| Crystal | Space group | Theory | Result |
|---|---|---|---|
| β-eucryptite (LiAlSiO₄) | P6₂22 | DFT (r2SCAN) | unit-cell volume (21 atoms) 268.0 Å³ |
| Nb₄ZnGeC₂ | P-6m2 | SG4 | unit-cell volume 113.1 Å³; number of atoms in the cell 8 |